## NiPdSi (P-62m)
GGA-PBEsol results
net magnetization: 0.00 μB/atom

## ordered Zn0.75Hg0.25Te (R3m)
r²SCAN results
ρ: 6.233 g cm⁻³
mean nearest-neighbour (NN) spacing: 2.667 Å
a-axis lattice constant: 4.397 Å
unit-cell edge length c: 43.30 Å
mean distance d_avg of the 4 nearest atoms from the Zn site: 2.668 Å